Compound, Space group, Functional, Remark, Net moment [μB/formula unit]
B2 HfCo, -, PBEsol, -, 0.69
Ti3Fe2Rh3Sn3, Imm2, r2SCAN, -, 0.00
SmY, P4/mmm, PBEsol, another spin order may be lower, 6.69
Cs2PdAg2, Immm, r2SCAN, -, 0.00
cubic SnP, -, r²SCAN+rVV10, -, 0.00
NiY2O4, I4/mmm, r²SCAN+rVV10, other calculations of this phase find no net moment, 1.96
CrCuInAl, P4mm, LDA, not the ground state, 2.29
U2BiSe, R-3m, r2SCAN, -, 0.00
MnBe4Al, F-43m, r2SCAN, -, 0.00
Ta6FeGa2, P-62m, r2SCAN, -, 0.32
TlTaCl6, R-3, PBE, -, 0.00
AlHf3N2, P6_3/mmc, PBEsol, -, 0.00